Simulation summary

r2SCAN + SOC run on Au1 Cu1 In2 Se4 (space group I4̄2m) (remark: The undoped crystal's own electrons and holes change the coefficient by 10 μV/K or more up to 10¹⁹ per cm³ at 300 K, up to 10²⁰ at 600 K and up to 10²⁰ at 900 K, and the second set's often at heavier doping and lower temperature too. Those values, of which some even have their sign reversed, hang on the gap, and on giving electrons and holes the same relaxation time. r2SCAN usually makes a gap too narrow. HSE06 gives these bands a gap of 0.22 eV) finished: undoped Seebeck coefficient α at room temperature (scattering rate ∝ DOS) = -87 μV K⁻¹, undoped Seebeck coefficient α at 600 K (scattering rate ∝ DOS) = -67 μV K⁻¹, undoped Seebeck coefficient α at 900 K (scattering rate ∝ DOS) = -56 μV K⁻¹
DFT (r2SCAN) run on Sb substituting for Si at the Y₃Si₅(0001)/Si(111) interface, 0.65 x 10^14 cm^-2 (remark: an idealized interface; this method failed its lab check) finished: impurity energy at the interface relative to the Si interior = -0.69 eV, dopant energy at the interface relative to that in bulk Y₃Si₅ = 0.29 eV
hybrid DFT (HSE06) run on Ag1 Cu2 Ga1 (space group P4/mmm), at the lattice parameters of RhCu₂Ga (remark: doubtful: differences from other cells or methods may come from unequal k-meshes, smearings or other settings) finished: lowest optical-branch frequency at the BZ center (negative for an imaginary mode) = 107.3 cm⁻¹
DFT (r2SCAN) run on B1 H1 K2 O2 (space group Cmc2₁) finished: Vzz at the K nucleus = 1.08 ×10²¹ V/m², quadrupole asymmetry parameter for potassium = 0.27, K quadrupolar coupling constant CQ (absolute value) = 1.58 MHz, highest nuclear quadrupole resonance frequency of potassium = 0.800 MHz, Vzz at the H nucleus = 1.35 ×10²¹ V/m², quadrupole asymmetry parameter for hydrogen = 0.06
DFT (r2SCAN) run on PdAg4Au2 (space group Cmmm) finished: Pd 4d PDOS per atom integrated over occupied states = 9.5, palladium 4d band centre (filled states only, Fermi level at zero) = -2.03 eV, Ag 4d PDOS per atom integrated over occupied states = 9.9, silver 4d band centre (filled states only, Fermi level at zero) = -4.56 eV, Au 5d PDOS per atom integrated over occupied states = 9.8, gold 5d band centre (filled states only, Fermi level at zero) = -4.06 eV
DFT (r2SCAN) run on In2 Sr1 Y1 (space group P4/mmm) finished: Y 4d PDOS per atom integrated over occupied states = 2.1, yttrium 4d band centre (filled states only, Fermi level at zero) = -2.04 eV, In 5s PDOS per atom integrated over occupied states = 1.4, indium 5s band centre (filled states only, Fermi level at zero) = -5.51 eV, In 5p PDOS per atom integrated over occupied states = 2.5, indium 5p band centre (filled states only, Fermi level at zero) = -1.77 eV
hybrid DFT (HSE06) run on CdBeTe2 (space group Pna21) finished: theoretical band gap = 2.7 eV
r2SCAN+rVV10 run on C₁₁H₁₀AgF₃N₆O₃S (space group P1̄) finished: atomic volume = 10 Å³ per atom